## BaGeSe3 (Cmce)
r²SCAN+rVV10 results
electron effective mass: 0.17 m_e

## Ba2Au6ZnGa (R-3m)
r²SCAN results
nearest neighbours (Au–Ga): 2.52 Å
nearest neighbours (Au–Zn): 2.57 Å
nearest neighbours (Ba–Au): 3.48 Å

## C12H12HoNaO12 (C2221)
r²SCAN+rVV10 shifted to the HSE06 gap results
refractive index at 589 nm (along a): 1.73
refractive index at 589 nm (along b): 1.83
refractive index at 589 nm (along c): 1.58

## Ba2SrAl2As4(010) surface (C2/m), 4.2 Å slab
HSE06 results
mean distance to the nearest neighbour: 2.596 Å
distance between the film's outermost nuclei: 4.060 Å
shortest distance between two atoms: 2.303 Å

## La2Rh4In3 (Cmce)
r²SCAN results
nearest neighbours (Rh–In): 2.69 Å
nearest neighbours (La–Rh): 2.79 Å

## Na3InCl6 (P-31c)
r²SCAN+rVV10 results
highest phonon frequency: 294 cm-1
mean phonon frequency: 155 cm-1
Debye temperature of the mean phonon frequency: 297 K
widest phonon gap: 23 cm-1
zero point energy: 28.8 meV/atom
isochoric specific heat at 298 K: 0.596 J/(g K)

## CsK3Ag2P2 (Pm)
r²SCAN+rVV10 results
electron mass (along b): 0.22 m_e
electron mass (at 11° from [10−1]): 0.59 m_e
electron mass (at 8° from [101]): 0.73 m_e

## Sr3Pd2Ag2Ge4(100) surface (Immm), outermost layer Sr3Pd2Ag2Ge4, subsurface Sr3Pd2Ag2Ge4
r²SCAN results
surface energy: 0.9 J/m2

## Cs3SrSn2Br9 (P-3m1)
r²SCAN+rVV10 results
energy above hull: 34 meV/atom
cohesive energy: 3.27 eV/atom
density: 4.02 g/cm³
formation energy with spin-orbit coupling: -1.632 eV/atom

## NbP2S6 (P1)
r²SCAN+rVV10 results
highest phonon frequency: 616 cm-1
highest longitudinal phonon frequency at gamma: 614 cm-1
mean phonon frequency: 271 cm-1
Debye temperature of the mean phonon frequency: 519 K
widest phonon gap: 84 cm-1
zero point energy: 50.3 meV/atom

## Ag5Bi2F12 (C2/m)
HSE06 results
sizes of the largest moments within atomic spheres (Ag): 0.49 μB
sizes of the largest moments within atomic spheres (F): 0.11 μB

## ordered CdTe0.5Se0.5 (P-4m2)
r²SCAN + spin-orbit coupling results
valence split off energy: 0.62 eV
valence spin splitting: 0.00 meV
conduction spin splitting: 0.00 meV

## CaPdP2O7 (Imma), Co on Pd's site, in the growth that favours it most
r²SCAN with HSE06 band edges results
remark: further charges may be stable
formation energy with Fermi level in mid gap: 0.33 eV

## La2Zr2O7 (Fd-3m), (111) in-plane biaxial strain of -1.2%
HSE06+BSE results
remark: doubtful
binding energy of the lowest direct exciton: 0.457 eV
refractive index at 589 nm with excitons: 2.150

## La2Ni2O5 (C2/c)
Boltzmann equation in r²SCAN+U results
share of the lattice thermal conductivity that is tunnelling between modes at 300 K by the Boltzmann equation in r2SCAN+U: 17.51 %
mean width of the phonons, as a share of their frequency, at 300 K by the Boltzmann equation in r2SCAN+U: 3.84 %

## orthorhombic platinum silicide (100)/orthorhombic calcium sulfate (100) stack
r²SCAN+rVV10 results
remark: this method failed a lab check: work of separation
work of separation: 0.73 J/m²

## BaBi4O6Cl2 (I4/mmm)
r²SCAN results
density of states within about 0.4 eV of the Fermi level: 0.115 states/eV per atom

## ScInS3 (Cmc21), substitutional Zr impurity at the Sc site
r²SCAN+rVV10 with HSE06 band edges results
transition level above valence band (+1/0): 1.96 eV
transition level below conduction band (+1/0): 0.71 eV
transition level above valence band (0/-1): 2.03 eV
transition level below conduction band (0/-1): 0.65 eV

## CoPt2Ni (I4/mmm), (100) surface, 9.4 Å film
r²SCAN results
surface energy: 2.2 J/m2

## ordered Hf0.5Zr0.5O2 (Pc), substitutional Sc impurity at the Hf site paired with a substitutional Sc impurity at the Hf site, modeled as an ordered alloy
r²SCAN results
remark: the host may rearrange around Sc_Hf–Sc_Hf(+1); the host may rearrange around Sc_Hf(+1)
binding energy (positive if they attract) (Sc_Hf(0) + Sc_Hf(+1) → Sc_Hf–Sc_Hf(+1)): 0.67 eV

## Hf4AlPC2 (P-6m2)
PET-MAD-S 1.6 (machine-learned potential) results
shear modulus (Hill average): 120.7 GPa
Young's modulus (Hill average): 285.9 GPa
elastic constant C11: 292.2 GPa
elastic constant C12: 68.34 GPa
elastic constant C13: 82.24 GPa
elastic constant C33: 312.1 GPa

## Ca2WO5 (Pnma)
r²SCAN results
mean Bader basin volume (Ca): 12.1 Å³
mean Bader basin volume (W): 8.5 Å³
mean Bader basin volume (O): 13.7 Å³

## K2CdBrCl3 (Immm)
r²SCAN + spin-orbit coupling results
valence spin splitting: 0.00 meV
valence spin splitting coefficient α: 0.00 eV Å
conduction spin splitting: 0.00 meV
conduction spin splitting coefficient α: 0.00 eV Å

## Ba2CdZnO2Te2 (P3m1)
r²SCAN+rVV10 results
electron effective mass: 0.22 m_e